| Compound | Space group | System | Method | Remark | Result |
|---|---|---|---|---|---|
| C6H9TlF3NO | #14 | - | optPBE-vdW | - | volume 10.2 Å³ per atom |
| Co2NiCu | #99 | - | r2SCAN meta-GGA | - | net moment 1.07 μB per atom |
| BaPt2S3 | P41212 | F on S's site, site 8b at 0.17 0.26 0.75, in the growth that favours it most | r2SCAN with HSE06 band edges | further charges may be stable | formation energy with Fermi level in mid gap 2.25 eV |
| BaGaSb3 | Cc | - | r2SCAN+rVV10 | - | elastic constant (C46) -2.8 GPa |
| AgCuTiSe3 | #11 | - | r2SCAN meta-GGA | - | energy of formation -0.69 eV per atom |
| TaMnGe | #189 | - | r2SCAN meta-GGA | metallic, and in good metals electrons carry most of the heat | bulk over shear modulus 1.71; longitudinal sound speed 5.00 km/s; transverse sound speed 2.87 km/s; mean sound speed 3.18 km/s; Debye temperature 385 K; minimum lattice thermal conductivity 0.98 W/(m K) |
| Hf2ZrTaS8 | C2/m | - | rVV10 | - | energy of formation -1.54 eV per atom |
| Tl3NpI8 | #21 | - | r2SCAN+U | - | states at the Fermi level per eV per atom of its element (Tl 6s) 0.37; states at the Fermi level per eV per atom of its element (Tl 6p) 0.085; states at the Fermi level per eV per atom of its element (Np 6d) 0.098; states at the Fermi level per eV per atom of its element (Np 5f) 0.11; states at the Fermi level per eV per atom of its element (I 5p) 0.31 |